DFT results

When chalcopyrite copper aluminium diselenide is calculated with PET-OMAD-S (machine-learned potential), the elastic stiffness coefficient c44 is 37.92 GPa, the maximum phonon frequency at Γ (simulation cell) is 353.6 cm^-1, the Voigt-Reuss-Hill Poisson ratio ν_VRH is 0.332, the longitudinal wave velocity of the polycrystalline aggregate is 4.671 km s⁻¹, the polycrystalline transverse sound velocity is 2.344 km s⁻¹ and the Debye temperature from elastic constants is 282.3 K.
We ran rev-vdW-DF2 on Cu3Au-type Pd₃Pb and found that its elastic stiffness coefficient c44 is 56.74 GPa, its Voigt-Reuss-Hill Poisson ratio ν_VRH is 0.343, its longitudinal wave velocity of the polycrystalline aggregate is 3.907 km s⁻¹, its polycrystalline transverse sound velocity is 1.910 km s⁻¹ and its Debye temperature from elastic constants is 246.5 K.
When ordered Ta₁.₅Nb₀.₅C (space group P3m1) is calculated with GGA-PBEsol, the elastic stiffness coefficient c44 is 116.0 GPa, the Voigt-Reuss-Hill Poisson ratio ν_VRH is 0.281, the longitudinal wave velocity of the polycrystalline aggregate is 5.751 km s⁻¹, the polycrystalline transverse sound velocity is 3.174 km s⁻¹ and the Debye temperature from elastic constants is 440.5 K.
When AuAgLi2 (space group Fm-3m) is calculated with LDA, the elastic stiffness coefficient c44 is 45.59 GPa and the Voigt-Reuss-Hill Poisson ratio ν_VRH is 0.389.